Computed values

Formula  Symmetry  Case  Theory  Remark  Result
ScNbNi2Sn2  R3m  electrons  HSE06 + SOC  -  Seebeck coefficient at 900 K and a carrier concentration of 1e+18 cm⁻³ -191 uV/K; Seebeck coefficient at 900 K and a carrier concentration of 1e+19 cm⁻³ -319 uV/K; Seebeck coefficient at 900 K and a carrier concentration of 1e+20 cm⁻³ -308 uV/K; Seebeck coefficient at 900 K and a carrier concentration of 1e+21 cm⁻³ -130 uV/K
beta-lithium aluminide  Fd-3m  holes  HSE06 + SOC  -  Seebeck coefficient at 900 K and a carrier concentration of 1e+18 cm⁻³ -22 uV/K; Seebeck coefficient at 900 K and a carrier concentration of 1e+19 cm⁻³ -21 uV/K; Seebeck coefficient at 900 K and a carrier concentration of 1e+20 cm⁻³ -15 uV/K; Seebeck coefficient at 900 K and a carrier concentration of 1e+21 cm⁻³ 35 uV/K
strontium copper oxide (SrCu2O4)  I41/a  holes  r2SCAN + SOC  The undoped crystal's own electrons and holes change the coefficient by 10 μV/K or more up to 10¹⁸ per cm³ at 600 K and up to 10¹⁹ at 900 K, and the second set's often at heavier doping and lower temperature too. Those values, of which some even have their sign reversed, hang on the gap, and on giving electrons and holes the same relaxation time. r2SCAN usually makes a gap too narrow. HSE06 gives these bands a gap of 2.30 eV; The holes are so heavy that they may hop rather than move in bands, which the calculation assumes  Seebeck coefficient at 900 K and a carrier concentration of 1e+18 cm⁻³ -88 uV/K; Seebeck coefficient at 900 K and a carrier concentration of 1e+19 cm⁻³ 331 uV/K; Seebeck coefficient at 900 K and a carrier concentration of 1e+20 cm⁻³ 510 uV/K; Seebeck coefficient at 900 K and a carrier concentration of 1e+21 cm⁻³ 320 uV/K
Ca2Sb2S5  P21/c  CB electrons  HSE06 + SOC  -  Seebeck coefficient at 900 K and a carrier concentration of 1e+18 cm⁻³ -626 uV/K; Seebeck coefficient at 900 K and a carrier concentration of 1e+19 cm⁻³ -428 uV/K; Seebeck coefficient at 900 K and a carrier concentration of 1e+20 cm⁻³ -228 uV/K; Seebeck coefficient at 900 K and a carrier concentration of 1e+21 cm⁻³ -50 uV/K
barium tantalum sulfide (Ba3Ta2S8)  P2/m  CB electrons  HSE06 + SOC  -  Seebeck coefficient at 900 K and a carrier concentration of 1e+18 cm⁻³ -553 uV/K; Seebeck coefficient at 900 K and a carrier concentration of 1e+19 cm⁻³ -356 uV/K; Seebeck coefficient at 900 K and a carrier concentration of 1e+20 cm⁻³ -170 uV/K; Seebeck coefficient at 900 K and a carrier concentration of 1e+21 cm⁻³ -24 uV/K
ScNbO4  Pnc2  electrons  HSE06 + SOC  -  Seebeck coefficient at 900 K and a carrier concentration of 1e+18 cm⁻³ -825 uV/K; Seebeck coefficient at 900 K and a carrier concentration of 1e+19 cm⁻³ -627 uV/K; Seebeck coefficient at 900 K and a carrier concentration of 1e+20 cm⁻³ -429 uV/K; Seebeck coefficient at 900 K and a carrier concentration of 1e+21 cm⁻³ -233 uV/K
strontium trisulfide  P-421m  holes  r2SCAN + SOC  -  Seebeck coefficient at 900 K and a carrier concentration of 1e+18 cm⁻³ 830 uV/K; Seebeck coefficient at 900 K and a carrier concentration of 1e+19 cm⁻³ 632 uV/K; Seebeck coefficient at 900 K and a carrier concentration of 1e+20 cm⁻³ 433 uV/K; Seebeck coefficient at 900 K and a carrier concentration of 1e+21 cm⁻³ 235 uV/K
silver hexafluorotitanate  P42/mnm  CB electrons  r2SCAN + SOC  The electrons are so heavy that they may hop rather than move in bands, which the calculation assumes  Seebeck coefficient at 900 K and a carrier concentration of 1e+18 cm⁻³ -837 uV/K; Seebeck coefficient at 900 K and a carrier concentration of 1e+19 cm⁻³ -639 uV/K; Seebeck coefficient at 900 K and a carrier concentration of 1e+20 cm⁻³ -441 uV/K; Seebeck coefficient at 900 K and a carrier concentration of 1e+21 cm⁻³ -243 uV/K
ZnMoTeO6  P21212  CB electrons  r2SCAN + SOC  -  Seebeck coefficient at 900 K and a carrier concentration of 1e+18 cm⁻³ -783 uV/K; Seebeck coefficient at 900 K and a carrier concentration of 1e+19 cm⁻³ -585 uV/K; Seebeck coefficient at 900 K and a carrier concentration of 1e+20 cm⁻³ -387 uV/K; Seebeck coefficient at 900 K and a carrier concentration of 1e+21 cm⁻³ -194 uV/K
Ag2CuPO4  P1  CB electrons  r2SCAN + SOC  The undoped crystal's own electrons and holes change the coefficient by 10 μV/K or more up to 10¹⁸ per cm³ at 600 K and up to 10¹⁹ at 900 K, and the second set's often at heavier doping and lower temperature too. Those values hang on the gap, and on giving electrons and holes the same relaxation time. r2SCAN usually makes a gap too narrow. HSE06 gives these bands a gap of 1.60 eV  Seebeck coefficient at 900 K and a carrier concentration of 1e+18 cm⁻³ -307 uV/K; Seebeck coefficient at 900 K and a carrier concentration of 1e+19 cm⁻³ -368 uV/K; Seebeck coefficient at 900 K and a carrier concentration of 1e+20 cm⁻³ -242 uV/K; Seebeck coefficient at 900 K and a carrier concentration of 1e+21 cm⁻³ -78 uV/K
GaAlP2  R3m  electrons  HSE06 + SOC  -  Seebeck coefficient at 900 K and a carrier concentration of 1e+18 cm⁻³ -643 uV/K; Seebeck coefficient at 900 K and a carrier concentration of 1e+19 cm⁻³ -445 uV/K; Seebeck coefficient at 900 K and a carrier concentration of 1e+20 cm⁻³ -253 uV/K; Seebeck coefficient at 900 K and a carrier concentration of 1e+21 cm⁻³ -109 uV/K
ZrCl4  P2/c  holes  r2SCAN + SOC  -  Seebeck coefficient at 900 K and a carrier concentration of 1e+18 cm⁻³ 823 uV/K; Seebeck coefficient at 900 K and a carrier concentration of 1e+19 cm⁻³ 625 uV/K; Seebeck coefficient at 900 K and a carrier concentration of 1e+20 cm⁻³ 427 uV/K; Seebeck coefficient at 900 K and a carrier concentration of 1e+21 cm⁻³ 230 uV/K
RuB2  Pmmn  electrons  HSE06 + SOC  -  Seebeck coefficient at 900 K and a carrier concentration of 1e+18 cm⁻³ 2 uV/K; Seebeck coefficient at 900 K and a carrier concentration of 1e+19 cm⁻³ 2 uV/K; Seebeck coefficient at 900 K and a carrier concentration of 1e+20 cm⁻³ 2 uV/K; Seebeck coefficient at 900 K and a carrier concentration of 1e+21 cm⁻³ 0 uV/K
FePS  P21/c  holes  r2SCAN + SOC  The undoped crystal's own electrons and holes change the coefficient by 10 μV/K or more up to 10¹⁹ per cm³ at 600 K and up to 10²⁰ at 900 K, and the second set's often at heavier doping and lower temperature too. Those values, of which some even have their sign reversed, hang on the gap, and on giving electrons and holes the same relaxation time. r2SCAN usually makes a gap too narrow  Seebeck coefficient at 900 K and a carrier concentration of 1e+18 cm⁻³ -51 uV/K; Seebeck coefficient at 900 K and a carrier concentration of 1e+19 cm⁻³ 84 uV/K; Seebeck coefficient at 900 K and a carrier concentration of 1e+20 cm⁻³ 407 uV/K; Seebeck coefficient at 900 K and a carrier concentration of 1e+21 cm⁻³ 248 uV/K
K2Al2O3F2  C2/m  holes  r2SCAN + SOC  -  Seebeck coefficient at 900 K and a carrier concentration of 1e+18 cm⁻³ 767 uV/K; Seebeck coefficient at 900 K and a carrier concentration of 1e+19 cm⁻³ 569 uV/K; Seebeck coefficient at 900 K and a carrier concentration of 1e+20 cm⁻³ 370 uV/K; Seebeck coefficient at 900 K and a carrier concentration of 1e+21 cm⁻³ 172 uV/K
C9H7NaO7  P-1  electrons  r2SCAN + SOC  The electrons are so heavy that they may hop rather than move in bands, which the calculation assumes  Seebeck coefficient at 900 K and a carrier concentration of 1e+18 cm⁻³ -768 uV/K; Seebeck coefficient at 900 K and a carrier concentration of 1e+19 cm⁻³ -570 uV/K; Seebeck coefficient at 900 K and a carrier concentration of 1e+20 cm⁻³ -371 uV/K; Seebeck coefficient at 900 K and a carrier concentration of 1e+21 cm⁻³ -166 uV/K
CaBiO(CO3)F  Pcca  holes  HSE06 + SOC  The holes are so heavy that they may hop rather than move in bands, which the calculation assumes  Seebeck coefficient at 900 K and a carrier concentration of 1e+18 cm⁻³ 845 uV/K; Seebeck coefficient at 900 K and a carrier concentration of 1e+19 cm⁻³ 647 uV/K; Seebeck coefficient at 900 K and a carrier concentration of 1e+20 cm⁻³ 448 uV/K; Seebeck coefficient at 900 K and a carrier concentration of 1e+21 cm⁻³ 247 uV/K
barium magnesium phosphide (Ba2MgP2)  Cmc21  holes  HSE06 + SOC  -  Seebeck coefficient at 900 K and a carrier concentration of 1e+18 cm⁻³ 680 uV/K; Seebeck coefficient at 900 K and a carrier concentration of 1e+19 cm⁻³ 482 uV/K; Seebeck coefficient at 900 K and a carrier concentration of 1e+20 cm⁻³ 293 uV/K; Seebeck coefficient at 900 K and a carrier concentration of 1e+21 cm⁻³ 133 uV/K
C10H8AgN3O2  P2/c  CB electrons  r2SCAN + SOC  The undoped crystal's own electrons and holes change the coefficient by 10 μV/K or more up to 10¹⁹ per cm³ at 900 K, and the second set's often at heavier doping and lower temperature too. Those values hang on the gap, and on giving electrons and holes the same relaxation time. r2SCAN usually makes a gap too narrow. HSE06 gives these bands a gap of 2.16 eV  Seebeck coefficient at 900 K and a carrier concentration of 1e+19 cm⁻³ -530 uV/K; Seebeck coefficient at 900 K and a carrier concentration of 1e+20 cm⁻³ -375 uV/K; Seebeck coefficient at 900 K and a carrier concentration of 1e+21 cm⁻³ -177 uV/K
β-dimagnesium diphosphate  C2/m  holes  r2SCAN + SOC  -  Seebeck coefficient at 900 K and a carrier concentration of 1e+18 cm⁻³ 804 uV/K; Seebeck coefficient at 900 K and a carrier concentration of 1e+19 cm⁻³ 605 uV/K; Seebeck coefficient at 900 K and a carrier concentration of 1e+20 cm⁻³ 408 uV/K; Seebeck coefficient at 900 K and a carrier concentration of 1e+21 cm⁻³ 219 uV/K
calcium magnesium bismuth nitride (Ca2MgBiN)  P4/mmm  holes  HSE06 + SOC  -  Seebeck coefficient at 900 K and a carrier concentration of 1e+18 cm⁻³ 6 uV/K; Seebeck coefficient at 900 K and a carrier concentration of 1e+19 cm⁻³ 16 uV/K; Seebeck coefficient at 900 K and a carrier concentration of 1e+20 cm⁻³ 71 uV/K; Seebeck coefficient at 900 K and a carrier concentration of 1e+21 cm⁻³ 50 uV/K
keatite (SiO2)  P43212  electrons  r2SCAN + SOC  -  Seebeck coefficient at 900 K and a carrier concentration of 1e+18 cm⁻³ -554 uV/K; Seebeck coefficient at 900 K and a carrier concentration of 1e+19 cm⁻³ -357 uV/K; Seebeck coefficient at 900 K and a carrier concentration of 1e+20 cm⁻³ -173 uV/K
Zn2NBr  Pna21  CB electrons  HSE06 + SOC  -  Seebeck coefficient at 900 K and a carrier concentration of 1e+18 cm⁻³ -454 uV/K; Seebeck coefficient at 900 K and a carrier concentration of 1e+19 cm⁻³ -261 uV/K; Seebeck coefficient at 900 K and a carrier concentration of 1e+20 cm⁻³ -99 uV/K
chalcopyrite BeGeN2  -  CB electrons  HSE06 + SOC  -  Seebeck coefficient at 900 K and a carrier concentration of 1e+18 cm⁻³ -603 uV/K; Seebeck coefficient at 900 K and a carrier concentration of 1e+19 cm⁻³ -406 uV/K; Seebeck coefficient at 900 K and a carrier concentration of 1e+20 cm⁻³ -217 uV/K; Seebeck coefficient at 900 K and a carrier concentration of 1e+21 cm⁻³ -75 uV/K
Rb2Mg(H2P2O7)2·2H2O  P-1  CB electrons  r2SCAN + SOC  -  Seebeck coefficient at 900 K and a carrier concentration of 1e+18 cm⁻³ -551 uV/K; Seebeck coefficient at 900 K and a carrier concentration of 1e+19 cm⁻³ -354 uV/K; Seebeck coefficient at 900 K and a carrier concentration of 1e+20 cm⁻³ -170 uV/K
Sr3CaHf4O12  Pm  holes  HSE06 + SOC  -  Seebeck coefficient at 900 K and a carrier concentration of 1e+18 cm⁻³ 883 uV/K; Seebeck coefficient at 900 K and a carrier concentration of 1e+19 cm⁻³ 685 uV/K; Seebeck coefficient at 900 K and a carrier concentration of 1e+20 cm⁻³ 487 uV/K; Seebeck coefficient at 900 K and a carrier concentration of 1e+21 cm⁻³ 291 uV/K
CaZn3(CO3)4  R32  CB electrons  HSE06 + SOC  -  Seebeck coefficient at 900 K and a carrier concentration of 1e+18 cm⁻³ -704 uV/K; Seebeck coefficient at 900 K and a carrier concentration of 1e+19 cm⁻³ -506 uV/K; Seebeck coefficient at 900 K and a carrier concentration of 1e+20 cm⁻³ -310 uV/K; Seebeck coefficient at 900 K and a carrier concentration of 1e+21 cm⁻³ -132 uV/K
Cd(H2PO3)2·H2O  P-1  holes  HSE06 + SOC  -  Seebeck coefficient at 900 K and a carrier concentration of 1e+18 cm⁻³ 822 uV/K; Seebeck coefficient at 900 K and a carrier concentration of 1e+19 cm⁻³ 623 uV/K; Seebeck coefficient at 900 K and a carrier concentration of 1e+20 cm⁻³ 425 uV/K; Seebeck coefficient at 900 K and a carrier concentration of 1e+21 cm⁻³ 229 uV/K
In2Se2S  C2/m  electrons  r2SCAN + SOC  -  Seebeck coefficient at 900 K and a carrier concentration of 1e+18 cm⁻³ -544 uV/K; Seebeck coefficient at 900 K and a carrier concentration of 1e+19 cm⁻³ -356 uV/K; Seebeck coefficient at 900 K and a carrier concentration of 1e+20 cm⁻³ -214 uV/K; Seebeck coefficient at 900 K and a carrier concentration of 1e+21 cm⁻³ -104 uV/K
La3YSc4O12  Pm  holes  HSE06 + SOC  -  Seebeck coefficient at 900 K and a carrier concentration of 1e+18 cm⁻³ 835 uV/K; Seebeck coefficient at 900 K and a carrier concentration of 1e+19 cm⁻³ 637 uV/K; Seebeck coefficient at 900 K and a carrier concentration of 1e+20 cm⁻³ 439 uV/K; Seebeck coefficient at 900 K and a carrier concentration of 1e+21 cm⁻³ 243 uV/K
Bi4Si3O12  I-43d  electrons  r2SCAN + SOC  -  Seebeck coefficient at 900 K and a carrier concentration of 1e+18 cm⁻³ -788 uV/K; Seebeck coefficient at 900 K and a carrier concentration of 1e+19 cm⁻³ -590 uV/K; Seebeck coefficient at 900 K and a carrier concentration of 1e+20 cm⁻³ -391 uV/K; Seebeck coefficient at 900 K and a carrier concentration of 1e+21 cm⁻³ -193 uV/K
cubic CsPbCl3  Pm-3m  holes  HSE06 + SOC  -  Seebeck coefficient at 900 K and a carrier concentration of 1e+18 cm⁻³ 419 uV/K; Seebeck coefficient at 900 K and a carrier concentration of 1e+19 cm⁻³ 230 uV/K; Seebeck coefficient at 900 K and a carrier concentration of 1e+20 cm⁻³ 90 uV/K